Computed values

NiPtCu₃ (Imm2, #44)
functional: DFT-r2SCAN
conventional cell volume (Z = 2): 121.1 Å³

NaBa₃Ta₂O₉ (P3̄m1, #164)
functional: CHGNet 0.3.0 (machine-learned potential)
unit cell volume: 227.3 Å³
number of formula units Z: 1

Sc₂MoB₆ (R3̄m, #166)
functional: DFT-r2SCAN
unit cell volume (hexagonal axes): 251.4 Å³
number of formula units Z: 3

ZrPtS₃Se (Cm, #8)
functional: r2SCAN+D3(BJ)
unit cell volume: 257.4 Å³
number of atoms in the cell: 12
volume per atom: 21.45 Å³

CaSnSe₂ (P4/mmm, #123)
functional: WC
conventional cell volume: 103.9 Å³
number of atoms in the cell: 4

Li₂VTaO₆ (R3, #146)
functional: DFT (LDA)
cell volume (hexagonal axes, 30 atoms): 297.8 Å³

NbVMo₆ (Amm2, #38)
functional: DFT-r2SCAN
conventional cell volume (16 atoms): 249.3 Å³
volume per atom: 15.58 Å³

Mg2AsP7 (P1)
functional: AM05
cell volume: 201.3 Å³
number of formula units Z: 1
volume per atom: 20.13 Å³

CaCl₂ (Fm3̄m, #225)
functional: DFT-r2SCAN
volume of the conventional unit cell: 300.7 Å³
number of atoms in the cell: 12

CdHfSiO₅ (C2/c, #15)
functional: DFT-PBEsol
volume of the unit cell: 404.5 Å³
number of atoms in the cell: 32
volume per atom: 12.64 Å³

Zr₃TiB₂ (Cm, #8)
functional: HISS
unit cell volume: 190.8 Å³
number of formula units Z: 2

La₃B₂C₂O₂ (C2/m, #12)
functional: TM
cell volume V (Z = 2): 262.9 Å³
volume per atom: 14.60 Å³